First-principles data

HSE06 run on CoPdPt2O6 [#65] finished: computed bandgap energy = 2.12 eV
DD-r²SCANH run on Ca5V3O13 [#174] finished: computed bandgap energy = 5.44 eV
HSE06 run on TlAg6Sc5(SeO4)12 [#12] finished: computed bandgap energy = 2.79 eV
DD-r²SCANH with spin-orbit coupling run on InMo3Tc3Se8 [R3] finished: computed bandgap energy = 1.08 eV
HSE06+D3 run on Ga2TeS [P-3m1], -1.6% uniaxial strain along [1-100] finished: computed bandgap energy = 0.63 eV
HSE06 run on Ti8C3N [P63mc] finished: computed bandgap energy = 0.00 eV
HSE06 run on Tutton's salt Tl2Co(SO4)2·6H2O finished: computed bandgap energy = 5.05 eV
r²SCAN run on Ag2HgSnSe2S2 [#5] finished: computed bandgap energy = 0.12 eV
HSE06 run on HfTe2 [Fd-3m] finished: computed bandgap energy = 0.00 eV
HSE06 run on Mg2ScN2H [#160] finished: computed bandgap energy = 2.74 eV
LDA run on VWCN [#156], ε_[1-100] = +1.6%, uniaxial finished: computed bandgap energy = 0.00 eV
r²SCAN run on Hg7O3Cl2 [#57] finished: computed bandgap energy = 1.25 eV
HSE06 run on Hg2ZnF8 [#2] finished: computed bandgap energy = 1.60 eV
HSE06 run on ZnNbVO6 [#8], uniaxially strained by +2% along [100], zero transverse strain finished: computed bandgap energy = 4.02 eV
r²SCAN run on AcTe [#221] finished: computed bandgap energy = 0.00 eV
HSE06 run on Ag5AsSe4 [#1] finished: computed bandgap energy = 1.54 eV